- GaSb3Se3Te3 (space group Pm, #6): r²SCAN+rVV10 lowest optical phonon at the zone centre (negative if imaginary) -50.27 cm⁻¹
- Sr2SnO2SeS (space group Cm, #8), +0.5% biaxial strain in the (100) plane: DFT-r2SCAN lowest optical phonon at the zone centre (negative if imaginary) 79.61 cm⁻¹, mean electronic relative permittivity 4.961, long-wavelength refractive index (mean over directions) 2.227
- BaSnS2 (space group P21/m, #11): PET-OMAD-S (machine-learned potential) lowest optical phonon at the zone centre (negative if imaginary) 29.77 cm⁻¹
- δ′-Ti2N: DFT-r2SCAN lowest optical phonon at the zone centre (negative if imaginary) 217.2 cm⁻¹
- Na2YSbTe4 (space group P2/m): DFT-r2SCAN lowest optical phonon at the zone centre (negative if imaginary) 43.06 cm⁻¹, mean electronic relative permittivity 9.462, long-wavelength refractive index (mean over directions) 3.076
- AuInTe2 (space group P1, #1), +0.8% biaxial strain in the (001) plane: DFT-PBEsol lowest optical phonon at the zone centre (negative if imaginary) 18.55 cm⁻¹
- LaLuP2 (space group P4/mmm, #123): DFT-PBEsol lowest optical phonon at the zone centre (negative if imaginary) 85.21 cm⁻¹
- Ba2IrZnN (space group P4/mmm), +2% uniaxial strain along [110], other dimensions held: DFT-HSE06 lowest optical phonon at the zone centre (negative if imaginary) 31.13 cm⁻¹
- Mo2CuAl (space group P4/mmm, #123), on the lattice of Ti2CuAl: DFT-r2SCAN lowest optical phonon at the zone centre (negative if imaginary) 125.3 cm⁻¹
- ScCoH6 (space group R-3m, #166): GAM lowest optical phonon at the zone centre (negative if imaginary) -95.58 cm⁻¹
- Hg5S3SeTe (space group R3m, #160): DFT-PBEsol lowest optical phonon at the zone centre (negative if imaginary) 15.30 cm⁻¹
- GaAl3N4 (space group Amm2, #38), -1% biaxial strain in the (001) plane: DFT-PBEsol lowest optical phonon at the zone centre (negative if imaginary) 164.6 cm⁻¹, mean lattice thermal conductivity at 300 K 130.0 W/(m K), mean lattice thermal conductivity at 300 K with a single isotope of each element 136.0 W/(m K)
- Sn2GeSi9 (space group P3m1, #156): GFN1-xTB (tight binding) lowest optical phonon at the zone centre (negative if imaginary) 31.93 cm⁻¹
- BaSrTe2O6 (space group R-3, #148): DFT-HSE06 lowest optical phonon at the zone centre (negative if imaginary) 64.80 cm⁻¹
- Ga2TeS (space group R3m, #160): DFT-PBEsol lowest optical phonon at the zone centre (negative if imaginary) 80.25 cm⁻¹
- Ba2FeO2F2 (space group I4/mmm, #139), on the lattice of Sr2FeO2F2: PET-OMat-S (machine-learned potential) lowest optical phonon at the zone centre (negative if imaginary) 101.9 cm⁻¹
- CdZn3Se4 (space group R3m, #160): PET-OMat-S (machine-learned potential) lowest optical phonon at the zone centre (negative if imaginary) 34.79 cm⁻¹
- TiSn2S3Se3 (space group P3m1, #156), on the lattice of ZrSn2S3Se3: PET-OMAD-S+D3(BJ) (machine-learned potential) lowest optical phonon at the zone centre (negative if imaginary) 24.06 cm⁻¹
- Pd7Pb (space group Fm-3m): DFT-HSE06 lowest optical phonon at the zone centre (negative if imaginary) 74.72 cm⁻¹
- Ti2CrCN2 (space group Immm, #71): MACE-MPA-0 (machine-learned potential) lowest optical phonon at the zone centre (negative if imaginary) 161.8 cm⁻¹
- Pb2Hg2ZnS5 (space group I-4m2, #119): DFT-PBEsol lowest optical phonon at the zone centre (negative if imaginary) -39.85 cm⁻¹
- In5Ga (space group C2/m, #12): SevenNet-l3i5 (machine-learned potential) lowest optical phonon at the zone centre (negative if imaginary) -35.48 cm⁻¹
- ZrHfGe2O8 (space group Immm), at 5 GPa: PET-OMat-S (machine-learned potential) lowest optical phonon at the zone centre (negative if imaginary) -54.18 cm⁻¹
- NbPd2Zn3 (space group P4mm, #99): DFT-r2SCAN lowest optical phonon at the zone centre (negative if imaginary) 78.56 cm⁻¹
- Ga2AlBN4 (space group P-42m, #111), -0.75% biaxial strain in the (001) plane: DFT-r2SCAN lowest optical phonon at the zone centre (negative if imaginary) 217.9 cm⁻¹, mean lattice thermal conductivity at 300 K 85.95 W/(m K), lattice thermal conductivity across the c axis at 300 K 92.12 W/(m K), lattice thermal conductivity along the c axis at 300 K 73.62 W/(m K), mean lattice thermal conductivity at 300 K with a single isotope of each element 93.57 W/(m K)
- Ta8Al (space group I4/mmm), +1% biaxial strain in the (001) plane, other dimensions held: EAM (force field) lowest optical phonon at the zone centre (negative if imaginary) 68.72 cm⁻¹
- BaMg2Sb2 (space group C2/c): DFT-PBEsol lowest optical phonon at the zone centre (negative if imaginary) 51.79 cm⁻¹
- Zn2SnSiBiAs3 (space group P1, #1): SevenNet-l3i5 (machine-learned potential) lowest optical phonon at the zone centre (negative if imaginary) 44.29 cm⁻¹
- Ti2Mo2CN3 (space group Imm2, #44): PET-OMat-S (machine-learned potential) lowest optical phonon at the zone centre (negative if imaginary) -96.16 cm⁻¹
- Rb2PdS2 (space group Immm, #71), +1% uniaxial strain along [100]: DFT-PBEsol lowest optical phonon at the zone centre (negative if imaginary) 58.12 cm⁻¹, mean electronic relative permittivity 5.778, long-wavelength refractive index (mean over directions) 2.404
- In2Al2P3As (space group R3m, #160), +2% uniaxial strain along [0001]: DFT-PBEsol lowest optical phonon at the zone centre (negative if imaginary) 41.78 cm⁻¹
- AgAl4 (space group R-3m, #166), -2% uniaxial strain along [11-20]: PET-OMAD-S (machine-learned potential) lowest optical phonon at the zone centre (negative if imaginary) 71.40 cm⁻¹